monoclinic Au₂Tl₂P₂Se₆ in No. 12, (010)-oriented surface, terminated by 2 Se (out of AuSe₂) over Au (out of AuSe₂) and Tl₂P₂Se₂ | r2SCAN+rVV10 | outward relaxation of surface Se atoms relative to the slab center: -0.03 Å